Computed values

| crystal | symmetry | functional | result |
|---|---|---|---|
| C16H13NO5S2Se | P21 | r²SCAN+rVV10 | effective mass of holes in the b direction 14 m₀; hole effective mass along a* 31 m₀ |
| CsBa2NpO5 | Immm | r2SCAN | effective mass of holes in the b direction 16 m₀ |
| C3H6NNaO4 | P21/c | r²SCAN+rVV10 | c-axis hole mass m_h,c 2.5 m₀; effective mass of holes in the b direction 11 m₀ |
| C7H8IN | P212121 | r²SCAN+rVV10 | c-axis hole mass m_h,c 2.0 m₀; effective mass of holes in the b direction 2.6 m₀; m_h* (∥ a) 5.2 m₀ |
| Y3Si3O10F | P21/c | r2SCAN | effective mass of holes in the b direction 3.0 m₀; m_h* at 9° from [10−1] 21 m₀ |
| ReSi2O3(PO4)3 | P-1 | r2SCAN | hole mass m_h at 2° off the b-axis 3.0 m₀; m* of holes at 6° from the normal to (001) 22 m₀ |
| Fr2RuO2F4 | C2/m | r2SCAN | m_h* (∥ a) 20 m₀; effective mass of holes in the b direction 25 m₀ |
| Rb3NaBr4 | Cmmm | r²SCAN+rVV10 | m_h* (∥ a) 3.1 m₀; c-axis hole mass m_h,c 3.2 m₀; effective mass of holes in the b direction 3.2 m₀ |
| TlBeCl3 | C2/m | r²SCAN+rVV10 | hole effective mass at 13° from the a* axis 1.4 m₀; effective mass of holes in the b direction 1.7 m₀; hole effective mass at 13° from the c axis 6.3 m₀ |
| Ag3Bi3TiS8 | R-3m | r2SCAN | m_h* (ab plane) 0.20 m₀; c-axis hole mass m_h,c 0.55 m₀ |
| Mn2TiF8 | C2/m | r²SCAN+U | hole effective mass at 4° from the c axis 14 m₀; effective mass of holes in the b direction 49 m₀ |
| C10H24Br2GeP2 | C2/c | r²SCAN+rVV10 | m*_h (∥ [101]) 6.4 m₀ |